First-principles data

According to HSE12s, tetragonal Sc₄TaNbCo₆ [I4/mmm] has a unit cell volume of 391.8 Å³ and a number of formula units Z of 2.
At the hybrid DFT (HSE06) level, tetragonal AgZnVO₄ [I4̄] shows a unit cell volume (14 atoms) of 219.3 Å³.
At the DFT (r2SCAN) level, rhombohedral SrTc₂O₈ [R3̄] shows a unit cell volume (hexagonal axes) of 537.9 Å³, a number of formula units Z of 3 and a volume per atom of 16.30 Å³.
According to r2SCAN+rVV10, hexagonal TiS₂ [P6₃/mmc] has a unit cell volume (6 atoms) of 117.5 Å³.
At the DFT (r2SCAN) level, orthorhombic Sc₆Co₅ [Immm] shows a unit cell volume (Z = 2) of 365.6 Å³ and a volume per atom of 16.62 Å³.
According to DFT (PBEsol), Pb4Sn4SeTe7 [R3m] has a unit cell volume (hexagonal axes) of 1518 Å³ and a number of atoms in the cell of 48.
According to DFT (r2SCAN), cubic Mn₄Co₈Ge₃P [Pm3̄m] has a unit cell volume (Z = 1) of 181.1 Å³.
According to DFT (r2SCAN), orthorhombic ZrTiTa₂Si₄ [Pmm2] has a unit cell volume of 127.9 Å³ and a number of formula units Z of 1.
According to DFT (r2SCAN), Li3Tl [Fm-3m] has a unit cell volume (16 atoms) of 292.8 Å³.
According to DFT (r2SCAN), Nb2Al2GeSi [Pmma] has a unit cell volume of 190.9 Å³, a number of atoms in the cell of 12 and a volume per atom of 15.91 Å³.
At the PET-OMAD-S+D3(BJ) (machine-learned potential) level, rhombohedral ScAsSe₂Te [R3m] shows a unit cell volume (hexagonal axes) of 339.3 Å³ and a number of atoms in the cell of 15.
According to DFT (PBE), triclinic Sm₃AuO₆ [P1̄] has a unit cell volume (Z = 1) of 148.1 Å³.
According to DFT (r2SCAN), hexagonal ordered Sr₀.₅Ca₀.₅ [P6̄m2] has a unit cell volume of 99.82 Å³ and a number of atoms in the cell of 2.
At the DFT (r2SCAN) level, ScCuSi [Pnma] shows a unit cell volume of 186.5 Å³ and a number of formula units Z of 4.
At the DFT (PBEsol) level, tetragonal Nb₆IrPd [I4/mmm] shows a unit cell volume of 267.8 Å³ and a number of formula units Z of 2.
According to r2SCAN+rVV10, rock salt LaTe [Fm3̄m] has a unit cell volume of 269.8 Å³ and a number of atoms in the cell of 8.
According to SOGGA, tetragonal TaVCu₆Zn₄ [I4/mmm] has a unit cell volume (24 atoms) of 301.7 Å³.
According to DFT (r2SCAN), cubic TiTaCr₄ [F4̄3m] has a unit cell volume (24 atoms) of 322.3 Å³.
At the SCAN level, tetragonal Rb₃KO₂ [P4̄m2] shows a unit cell volume of 146.9 Å³, a number of formula units Z of 1 and a volume per atom of 24.48 Å³.
At the PET-MAD-S 1.6 (machine-learned potential) level, monoclinic ZrTi₃Ge₄Si₄ [C2] shows a unit cell volume of 373.3 Å³ and a number of formula units Z of 2.
At the MS-PBEl level, tetragonal SrMg₂Cu₂ [I4/mmm] shows a unit cell volume (10 atoms) of 224.7 Å³.
According to MACE-MPA-0 (machine-learned potential), orthorhombic ordered TlGaSe₀.₅Te₁.₅ [Cmcm] has a unit cell volume (32 atoms) of 1016 Å³.
According to r2SCAN+rVV10, rhombohedral BaBe₂O₃ [R3] has a unit cell volume (hexagonal axes) of 658.8 Å³ and a number of atoms in the cell of 54.
According to DFT (PBE), cubic PtPd [Fd3̄m] has a unit cell volume (Z = 16) of 492.9 Å³ and a volume per atom of 15.40 Å³.
According to DFT (PBEsol), cubic KLiWCl₆ [F4̄3m] has a unit cell volume (36 atoms) of 866.6 Å³ and a volume per atom of 24.07 Å³.
At the PBE+D3(BJ) level, rhombohedral Cd₂I₃Cl [R3̄m] shows a unit cell volume (hexagonal axes) of 1207 Å³ and a number of formula units Z of 6.
At the DFT (PBE) level, hexagonal DyCo₆In₆ [P6/mmm] shows a unit cell volume (Z = 1) of 221.0 Å³.
According to rev-vdW-DF2, monoclinic Li₂TiS₃ [C2/m] has a unit cell volume (24 atoms) of 389.8 Å³.
According to CHGNet 0.3.0 (machine-learned potential), NaCl-type CuO has a unit cell volume (Z = 4) of 75.83 Å³.
At the DFT (r2SCAN) level, CuAu8Zn2 [C2/m] shows a unit cell volume of 360.8 Å³ and a number of atoms in the cell of 22.
According to DFT (PBEsol), tetragonal AlBAs₂ [P4̄m2] (remark: doubtful) has a unit cell volume (4 atoms) of 72.15 Å³.
At the DFT (PBEsol) level, orthorhombic Sc₄Ag₂LiMg [Amm2] shows a unit cell volume (Z = 2) of 322.6 Å³ and a volume per atom of 20.16 Å³.